First-principles data

Within PBEsol+DMFT, LaFe2Ga (P63/mmc) (on the lattice of LaFe2Si) is found to have an electronic heat capacity coefficient γ of 96.64 mJ/(mol K²).
Mg2Ni3As (P63/mmc) was studied in PBEsol+DMFT, where its electronic heat capacity coefficient γ equals 12.696 mJ/(mol K²).
Within PBEsol+DMFT, Y2CoGa3 (Cm) is found to have an electronic heat capacity coefficient γ of 13.734 mJ/(mol K²).
LaScW2Fe2 (Pmna) (2 + 2 superlattice) was studied in PBEsol+DMFT, where its electronic heat capacity coefficient γ equals 22.524 mJ/(mol K²).
Within PBEsol+DMFT, RhGe$_2$ (Pnnm) is found to have an electronic heat capacity coefficient γ of 2.832 mJ/(mol K²).
VAg$_3$Sc$_3$Se$_8$ (R$\bar{3}$m) was studied in PBEsol+DMFT, where its electronic heat capacity coefficient γ equals 65.92 mJ/(mol K²).
Within PBEsol+DMFT, the (100) surface of Cu$_2$Ni$_3$Co (Pmn2$_1$) (3.7 Å thick) is found to have an electronic heat capacity coefficient γ of 152.70 mJ/(mol K²).
Within PBEsol+DMFT, Co7Ag (P-6m2) is found to have an electronic heat capacity coefficient γ of 203.12 mJ/(mol K²).
Within PBEsol+DMFT, Pt$_4$VSi$_5$ (P3m1) is found to have an electronic heat capacity coefficient γ of 9.91 mJ/(mol K²).
V2Mn3CoSi2 (R3m) was studied in PBEsol+DMFT, where its electronic heat capacity coefficient γ equals 3.648 mJ/(mol K²).
V4Pd4AgAu3 (C2) (-1% biaxial strain in the (001) plane) was studied in PBEsol+DMFT, where its electronic heat capacity coefficient γ equals 36.49 mJ/(mol K²).
Within PBEsol+DMFT, AlCr (Fd$\bar{3}$m) (+1.5% equibiaxial strain in (110)) is found to have an electronic heat capacity coefficient γ of 1.106 mJ/(mol K²).
AlTlRh$_4$Sc$_2$ (P4/mmm) was studied in PBEsol+DMFT, where its electronic heat capacity coefficient γ equals 5.600 mJ/(mol K²).
PtCr$_3$N (P$\bar{4}$m2) was studied in PBEsol+DMFT, where its electronic heat capacity coefficient γ equals 29.550 mJ/(mol K²).
Within PBEsol+DMFT, SnNiCo (Cmcm) is found to have an electronic heat capacity coefficient γ of 14.172 mJ/(mol K²).
NbCo2Ag (Fm-3m) was studied in PBEsol+DMFT, where its electronic heat capacity coefficient γ equals 6.084 mJ/(mol K²).
Within PBEsol+DMFT, RuCuNi$_6$Co$_4$ (I4/mmm) is found to have an electronic heat capacity coefficient γ of 210.7 mJ/(mol K²).
The (10$\bar{1}$0) surface of PtPdGe (P6$_3$mc) (3.5 Å thick) was studied in PBEsol+DMFT, where its electronic heat capacity coefficient γ equals 2.259 mJ/(mol K²).
Fe$_2$V (Fd$\bar{3}$m) was studied in PBEsol+DMFT, where its electronic heat capacity coefficient γ equals 19.380 mJ/(mol K²).
Within PBEsol+DMFT, Al$_3$CuNi$_2$ (P$\bar{3}$m1) is found to have an electronic heat capacity coefficient γ of 3.996 mJ/(mol K²).
Co2Cu2Ag3Al (P4mm) was studied in PBEsol+DMFT, where its electronic heat capacity coefficient γ equals 87.76 mJ/(mol K²).
A15 Mo$_3$Si was studied in PBEsol+DMFT, where its electronic heat capacity coefficient γ equals 4.808 mJ/(mol K²).
PtTiTe$_4$ (P2/m) was studied in PBEsol+DMFT, where its electronic heat capacity coefficient γ equals 10.758 mJ/(mol K²).
Cu$_4$Ni$_2$Co (Immm) was studied in PBEsol+DMFT, where its electronic heat capacity coefficient γ equals 71.47 mJ/(mol K²).
A15 AuV$_3$ (Pm$\bar{3}$n) (under uniaxial strain of +2% in the [110] direction) was studied in PBEsol+DMFT, where its electronic heat capacity coefficient γ equals 38.176 mJ/(mol K²).
In$_4$AgNi (P4/mmm) (at 6 GPa) was studied in PBEsol+DMFT, where its electronic heat capacity coefficient γ equals 4.854 mJ/(mol K²).
Within PBEsol+DMFT, RuKO$_3$ (R$\bar{3}$m) is found to have an electronic heat capacity coefficient γ of 8.080 mJ/(mol K²).
Ga$_2$Ti$_5$HfO$_2$ (Amm2) was studied in PBEsol+DMFT, where its electronic heat capacity coefficient γ equals 19.31 mJ/(mol K²).
Within PBEsol+DMFT, AlTi$_4$C$_2$N$_3$ (R3m) is found to have an electronic heat capacity coefficient γ of 7.54 mJ/(mol K²).
Within PBEsol+DMFT, NiPd2Pt3Sb6 (R-3) is found to have an electronic heat capacity coefficient γ of 13.97 mJ/(mol K²).
Within PBEsol+DMFT, Co2NiCu (P3m1) is found to have an electronic heat capacity coefficient γ of 44.64 mJ/(mol K²).
Rh$_3$Zr (R$\bar{3}$m) was studied in PBEsol+DMFT, where its electronic heat capacity coefficient γ equals 8.872 mJ/(mol K²).